Computed values

Formula; Symmetry; Functional; Result
KHo(SO4)2·H2O; P2_1/c; r2SCAN; "m*_h,b 22 m₀; hole effective mass m_h* at 3° to the [101] axis 24 m₀; hole effective mass m_h* at 5° to the [10−1] axis 40 m₀"
CuP4S3I; Cmce; r²SCAN+rVV10; "m*_h,a 0.98 m₀; m*_h,b 2.8 m₀; m_h* (∥ c) 3.6 m₀"